DFT results

| formula | space group | functional | result |
|---|---|---|---|
| monoclinic PbGeSi2O8 | C2/m | DFT (PBEsol) | conventional cell volume (24 atoms) 231.3 Å³ |
| rutile-type CaBr2 | - | MACE-MPA-0 (machine-learned potential) | conventional cell volume 207.9 Å³; number of atoms in the cell 6; volume per atom 34.66 Å³ |